Computed values

* AlNi2Dy2(001) (#71), Dy termination above Ni2Al: DFT-r2SCAN average surface stress (f_xx + f_yy)/2 (positive in tension) 3.0 N/m
* Ga3Co2(01-11) (#164), Ga termination above Co: DFT-r2SCAN average surface stress (f_xx + f_yy)/2 (positive in tension) 0.5 N/m
* Co8Pt3 (C2/m), (113) surface, ending in Co8Pt3 over Co8Pt3: DFT-r2SCAN average surface stress (f_xx + f_yy)/2 (positive in tension) 2.6 N/m
* In3Se2(010) (#43), half a layer of In termination above Se: r2SCAN+rVV10 average surface stress (f_xx + f_yy)/2 (positive in tension) 0.2 N/m
* delta-VN(210), VN termination above VN: DFT-r2SCAN average surface stress (f_xx + f_yy)/2 (positive in tension) 1.0 N/m
* Sn3AuSe2(110) (#139), Sn3AuSe2 termination above Sn3AuSe2: r2SCAN+rVV10 average surface stress (f_xx + f_yy)/2 (positive in tension) 0.2 N/m
* AuSb2F12 (P-1), (101) surface, ending in 2 F over F: r2SCAN+rVV10 average surface stress (f_xx + f_yy)/2 (positive in tension) 0.1 N/m
* WTa3(101) (#71), half a layer of W termination above Ta: DFT-r2SCAN average surface stress (f_xx + f_yy)/2 (positive in tension) 2.9 N/m
* GaNiGe(110) (#216), GaNiGe termination above GaNiGe: DFT-r2SCAN average surface stress (f_xx + f_yy)/2 (positive in tension) 1.9 N/m
* Ga2MgSc(110) (#123), half a layer of Ga termination above ScMg: DFT-r2SCAN average surface stress (f_xx + f_yy)/2 (positive in tension) 0.4 N/m
* Fe7SnN2 (P4/mmm), (101) surface, ending in half a plane of FeSn over Fe2N: DFT-r2SCAN average surface stress (f_xx + f_yy)/2 (positive in tension) 1.1 N/m
* Hg2AgBS4(110) (#31), BS termination above S: DFT-r2SCAN average surface stress (f_xx + f_yy)/2 (positive in tension) 0.1 N/m